Simulation summary

When intermetallic BaMg5In7 [Imm2, No. 44] is calculated with r²SCAN, the occupation n_5p per Ba atom is 6.0, the centroid of the occupied Ba 5p PDOS (E_F = 0) is -13.99 eV, the occupation n_5s per In atom is 1.4, the centroid of the occupied In 5s PDOS (E_F = 0) is -5.23 eV, the occupation n_5p per In atom is 2.5 and the centroid of the occupied In 5p PDOS (E_F = 0) is -2.79 eV.